At the r2SCAN meta-GGA level, MoMn3B4 (space group No. 44) (remark: the magnetic order is undecided) shows a magnetic moment of 0.00 μB per formula unit.

According to DFT-LDA, La4Mn3Co5Ge4 (space group R3m) (remark: another spin order may be lower) has a net moment per formula unit of 6.13 μB.

At the HSE06 hybrid DFT level, Rh2CoNiAl4 (space group No. 99) (remark: another spin order may be lower) shows a net moment of 1.35 μB/formula unit.

At the r2SCAN meta-GGA level, YZnAl (space group No. 194) shows a total magnetic moment of 0.00 μB per formula unit.

According to r²SCAN+rVV10, H3PO2 (space group No. 36) has a net magnetic moment of 0.00 μB per formula unit.

At the r²SCANh level, CdInAsS (space group No. 29) shows a total spin moment of 0.00 μB per formula unit.

According to r²SCAN+U, LiCoPO4 (space group No. 33) has a magnetic moment of 0.00 μB/formula unit.

According to revPBE, NbTaV2O8 (space group Pm) (remark: another spin order may be lower) has a total magnetic moment of 3.99 μB per formula unit.

According to r²SCAN+D4, C2H6O2Se (space group No. 2) has a magnetic moment per formula unit of 0.00 μB.

At the r²SCAN+rVV10 level, Rb2SiP2 (space group No. 72) shows a net magnetic moment of 0.00 μB/formula unit.

At the r2SCAN meta-GGA level, ZrCoIr (space group No. 74) shows a magnetic moment of 1.8 μB per formula unit.

According to r2SCAN meta-GGA, Sc2Zr2N2S3 (space group No. 166) has a magnetic moment per formula unit of 0.00 μB.